First-principles data

Within HSE06+SOC, holes in Mg2SnS4 (Pnma) is found to have a S at carrier concentration 1e+18 cm⁻³ and T = 900 K of 775 μV K⁻¹, a S at carrier concentration 1e+19 cm⁻³ and T = 900 K of 576 μV K⁻¹, a S at carrier concentration 1e+20 cm⁻³ and T = 900 K of 379 μV K⁻¹ and a S at carrier concentration 1e+21 cm⁻³ and T = 900 K of 188 μV K⁻¹.
Hole carriers in scheelite-type neodymium arsenate was studied in r²SCAN+SOC (remark: The holes are so heavy that they may hop rather than move in bands, which the calculation assumes), where its S at carrier concentration 1e+18 cm⁻³ and T = 900 K equals 898 μV K⁻¹, its S at carrier concentration 1e+19 cm⁻³ and T = 900 K equals 700 μV K⁻¹, its S at carrier concentration 1e+20 cm⁻³ and T = 900 K equals 501 μV K⁻¹ and its S at carrier concentration 1e+21 cm⁻³ and T = 900 K equals 304 μV K⁻¹.